Calculations on RuPtGeSi in Pmc2_1 with PBEsol yield a lowest optical phonon at the zone centre (negative if imaginary) of 85.80 cm⁻¹. Calculations on a (001)-oriented surface of Hf2Zr2CuHg in P4/mmm with r2SCAN yield a work function of 3.66 eV. Calculations on Sc5Si2As in I4/mcm with r2SCAN yield a volume of 19.6 Å³/atom. With r²SCAN+rVV10 with HSE06 band edges, we obtain for cubic ErMg (110) deposited on cubic La2O3 (110) (remark: this method failed a lab check: a barrier's change between two metals on one substrate; 4f levels left out) an electron barrier of 0.82 eV and a hole barrier of 4.09 eV. Calculations on Ta3Mn in P4/mmm with r2SCAN yield a lattice constant a of 3.125 Å, a lattice constant c of 6.618 Å, a density of 15.36 g/cm³, a mean distance to the nearest neighbour of 2.717 Å and a shortest distance between two atoms of 2.671 Å. With r²SCAN+rVV10, we obtain for a (1-21)-oriented surface of Rb4Te3S3 in P1 a surface energy of 0.32 J/m2. With r²SCAN+rVV10, we obtain for SrCa3N in P2_1/c a nearest neighbours (Ca–N) of 2.37 Å and a nearest neighbours (Sr–Ca) of 3.87 Å. Calculations on a neutral V_Ca center in Ca2HgI4 in R-3m (28-atom supercell) with evGW0@r²SCAN yield a computed gap between filled and empty levels of 3.205 eV.